Calculated properties

| Compound | Space group | Case | Theory | Result |
|---|---|---|---|---|
| zinc-blende BP | No. 216 | point defect Pd_B | the study of a defect (r2SCAN, against HSE06's band edges) | defect's formation energy in mid-gap, under the growth that favours it 3.74 eV |
| Mg2ZrO4 | C2/m | interstitial Co | the study of a defect (r2SCAN, against HSE06's band edges) | defect's formation energy in mid-gap, under the growth that favours it 1.12 eV; interstitial's formation energy in mid-gap, from its element 1.12 eV |
| α-PbO2-type SnO₂ | - | point defect Ni_Sn | the study of a defect (r2SCAN, against HSE06's band edges) | defect's formation energy in mid-gap, under the growth that favours it 2.22 eV |
| YCu₂ScTeSe₃ | No. 6 | point defect Hᵢ | the study of a defect (r2SCAN, against HSE06's band edges) | defect's formation energy in mid-gap, under the growth that favours it 1.71 eV |